Simulation summary

We ran r²SCAN on tetragonal Sc₅MgGa₄ (#123) and found that its V_zz at the Mg nucleus is 1.20 ×10²¹ V/m², its asymmetry parameter of the electric field gradient at Mg is 0.00, its magnitude of the Mg quadrupole coupling constant is 5.76 MHz and its highest pure quadrupole resonance frequency of magnesium is 1.73 MHz.

When triclinic C₁₀H₁₃NO₄ (#2) is calculated with r²SCAN+rVV10, the V_zz at the N nucleus is -4.82 ×10²¹ V/m², the asymmetry parameter of the electric field gradient at N is 0.57, the magnitude of the N quadrupole coupling constant is 2.38 MHz and the highest pure quadrupole resonance frequency of nitrogen is 2.13 MHz.

We ran r²SCAN on orthorhombic YScZn (#62) and found that its V_zz at the Y nucleus is -0.80 ×10²¹ V/m², its asymmetry parameter of the electric field gradient at Y is 0.91, its V_zz at the Sc nucleus is -1.18 ×10²¹ V/m², its asymmetry parameter of the electric field gradient at Sc is 0.10, its magnitude of the Sc quadrupole coupling constant is 6.28 MHz and its highest pure quadrupole resonance frequency of scandium is 1.34 MHz.

We ran r²SCAN+U on Ba2Cu2NiF12 (P-1) and found that its V_zz at the Ba nucleus is 4.84 ×10²¹ V/m², its asymmetry parameter of the electric field gradient at Ba is 0.10, its magnitude of the Ba quadrupole coupling constant is 27.6 MHz, its highest pure quadrupole resonance frequency of barium is 13.8 MHz, its V_zz at the Cu nucleus is -4.19 ×10²¹ V/m² and its asymmetry parameter of the electric field gradient at Cu is 0.10.

We ran r²SCAN on monoclinic YFeAl₄ (#11) and found that its V_zz at the Y nucleus is 3.66 ×10²¹ V/m², its asymmetry parameter of the electric field gradient at Y is 0.78, its V_zz at the Fe nucleus is 4.53 ×10²¹ V/m² and its asymmetry parameter of the electric field gradient at Fe is 0.96.

When HfPd6Ga (P4/mmm) is calculated with r²SCAN, the V_zz at the Hf nucleus is -6.74 ×10²¹ V/m², the asymmetry parameter of the electric field gradient at Hf is 0.00, the magnitude of the Hf quadrupole coupling constant is 549 MHz, the highest pure quadrupole resonance frequency of hafnium is 118 MHz, the V_zz at the Ga nucleus is 0.76 ×10²¹ V/m² and the asymmetry parameter of the electric field gradient at Ga is 0.00.

We ran r²SCAN on Sc4MgAgGa2 (R-3m) and found that its V_zz at the Ga nucleus is 0.03 ×10²¹ V/m².

We ran r²SCAN on orthorhombic Zr₄GeN₂ (#63) and found that its V_zz at the Ge nucleus is -4.80 ×10²¹ V/m², its asymmetry parameter of the electric field gradient at Ge is 0.47, its magnitude of the Ge quadrupole coupling constant is 22.8 MHz, its highest pure quadrupole resonance frequency of germanium is 3.73 MHz, its V_zz at the N nucleus is -1.39 ×10²¹ V/m² and its asymmetry parameter of the electric field gradient at N is 0.87.

We ran r²SCAN on rhombohedral CeMgPN (#166) and found that its V_zz at the P nucleus is 1.76 ×10²¹ V/m², its asymmetry parameter of the electric field gradient at P is 0.00, its V_zz at the N nucleus is -0.64 ×10²¹ V/m², its asymmetry parameter of the electric field gradient at N is 0.00, its magnitude of the N quadrupole coupling constant is 0.316 MHz and its highest pure quadrupole resonance frequency of nitrogen is 0.237 MHz.

When monoclinic Th₈HfS₁₇ (#12) is calculated with r²SCAN, the V_zz at the Hf nucleus is -14.2 ×10²¹ V/m², the asymmetry parameter of the electric field gradient at Hf is 0.09, the magnitude of the Hf quadrupole coupling constant is 1154 MHz and the highest pure quadrupole resonance frequency of hafnium is 247 MHz.

When cubic Al₈SbAs₇ (#216) is calculated with r²SCAN, the V_zz at the Sb nucleus is 0.00 ×10²¹ V/m².

When orthorhombic Sc₃AgGa (#63) is calculated with r²SCAN, the V_zz at the Ag nucleus is -3.15 ×10²¹ V/m², the asymmetry parameter of the electric field gradient at Ag is 0.03, the V_zz at the Ga nucleus is -0.20 ×10²¹ V/m², the asymmetry parameter of the electric field gradient at Ga is 0.73, the magnitude of the Ga quadrupole coupling constant is 0.838 MHz and the highest pure quadrupole resonance frequency of gallium is 0.455 MHz.

We ran r²SCAN on MgPd6As4 (P-6m2) and found that its V_zz at the Mg nucleus is -0.22 ×10²¹ V/m², its asymmetry parameter of the electric field gradient at Mg is 0.00, its magnitude of the Mg quadrupole coupling constant is 1.08 MHz and its highest pure quadrupole resonance frequency of magnesium is 0.323 MHz.

When orthorhombic Ca₅RhPd₂ (#55) is calculated with r²SCAN, the V_zz at the Rh nucleus is -6.89 ×10²¹ V/m², the asymmetry parameter of the electric field gradient at Rh is 0.16, the V_zz at the Pd nucleus is -2.94 ×10²¹ V/m², the asymmetry parameter of the electric field gradient at Pd is 0.15, the magnitude of the Pd quadrupole coupling constant is 46.9 MHz and the highest pure quadrupole resonance frequency of palladium is 14.0 MHz.

When monoclinic BaMg₃Ga (#11) is calculated with r²SCAN, the V_zz at the Ba nucleus is 8.45 ×10²¹ V/m², the asymmetry parameter of the electric field gradient at Ba is 0.43, the magnitude of the Ba quadrupole coupling constant is 48.2 MHz, the highest pure quadrupole resonance frequency of barium is 24.9 MHz, the V_zz at the Ga nucleus is -2.65 ×10²¹ V/m² and the asymmetry parameter of the electric field gradient at Ga is 0.77.

We ran r²SCAN on tetragonal ZrTiNi (#129) and found that its V_zz at the Zr nucleus is -0.13 ×10²¹ V/m², its asymmetry parameter of the electric field gradient at Zr is 0.00, its magnitude of the Zr quadrupole coupling constant is 0.571 MHz, its highest pure quadrupole resonance frequency of zirconium is 0.171 MHz, its V_zz at the Ti nucleus is 2.20 ×10²¹ V/m² and its asymmetry parameter of the electric field gradient at Ti is 0.00.